Task: estimate the PBE+D3(BJ) result for VHfTaSe6 (P3m1).
Answer: volume of the conventional unit cell (9 atoms) 192.3 Å³

Task: estimate the DFT-r2SCAN result for TaPt2Al5 (I4/mmm).
Answer: unit-cell volume (16 atoms) 244.7 Å³ and volume per atom 15.30 Å³